Simulation summary

r2SCAN+D4 run on NiO (Fm-3m) finished: spin magnetic moment of Ni = 1.57 μ_B [expt.: ordered moment 2 μB (for Ni, bulk)]
r2SCAN+rVV10 with HSE06 band edges run on KrF₂(101) [I4/mmm] on a Ta₃N₅(023) [Cmcm] substrate finished: VBO (KrF₂ − Ta₃N₅) = -1.73 eV, CBO (KrF₂ − Ta₃N₅) = 0.68 eV
r²SCAN run on monoclinic ordered Sc₃SbTe₀.₅Se₁.₅ (C2/m), Mössbauer signal from 121Sb nuclei finished: antimony isomer shift referenced to InSb = 1.53 mm/s, Sb quadrupole coupling constant = 0.23 mm/s, EFG tensor eigenvalue Vzz for Sb = -0.52 ×10²¹ V/m², asymmetry parameter η of the Sb EFG tensor = 0.07
r2SCAN+rVV10 with HSE06 band edges run on tetragonal AgHg₂AlTe₄ (I4̄2m), point defect Ni_Al finished: emission FWHM at room temperature for electron capture in charge state 0 = 0.22 eV
r2SCAN+rVV10 run on monoclinic C₁₆H₈F₂N₂O₂ (P2₁/c) finished: energy offset between the first and second valence bands = 0.00 eV
r²SCAN run on orthorhombic Hf₃Pd (Cmcm) finished: EFG tensor eigenvalue Vzz for Pd = 13.5 ×10²¹ V/m², asymmetry parameter η of the Pd EFG tensor = 0.26, absolute value of eQV_zz/h at the palladium nucleus = 215 MHz, highest pure quadrupole resonance frequency of palladium = 63.8 MHz
MS2 run on orthorhombic YNiC₂ (Amm2) finished: formation energy from the elements = -0.3 eV atom⁻¹
r2SCAN+rVV10 run on TiAl(110) [P4/mmm] on a RuS₂(100) [Pa3̄] substrate finished: minimum distance across the interface d_min = 2.30 Å, interface dipole = -0.29 eV